Simulation summary

Compound & Symmetry & Theory & Remark & Result \\
\hline
LuScRu$_2$ & No. 225 & DFT (r2SCAN) & - & total magnetic moment 0.00 μB/formula unit \\
SrCo$_3$V$_4$O$_{12}$ & No. 204 & DFT (r2SCAN) & another spin order may be lower & magnetic moment 13.00 μB per formula unit \\
Bi$_2$CrSbS$_6$ & No. 166 & r2SCAN+rVV10 & the magnetic order is undecided & net moment 2.84 μB/formula unit \\
Zr$_2$Ir & No. 140 & DFT (LDA) & - & magnetic moment per formula unit 0.00 μB \\
Ho$_4$In$_2$O$_9$ & No. 12 & DFT (r2SCAN) & 4f moments left out & net magnetic moment 0.00 μB/formula unit \\
AgCu3O2 & R-3m & r2SCAN+U & - & total magnetic moment 0.00 μB per formula unit \\
BiCuTe$_2$ & No. 62 & r2SCAN+rVV10 & - & total magnetic moment 0.00 μB/formula unit \\
Sc$_3$Hf$_6$Ti$_3$AsTe$_{23}$ & No. 157 & DFT (r2SCAN) & - & net moment 0.00 μB/formula unit \\
MnPdP & No. 189 & DFT (PBEsol) & not the ground state & total spin moment 2.79 μB per formula unit \\
Pb(BH$_4$)$_2$ & No. 205 & DFT (r2SCAN) & - & total magnetic moment 0.00 μB/formula unit \\
SrTaO2N & Ima2 & DFT (r2SCAN) & - & net magnetic moment 0.00 μB per formula unit \\
Gd$_4$GaSbS$_9$ & No. 41 & optB88-vdW & in its own antiferromagnetic order & magnetic moment 0.00 μB/formula unit \\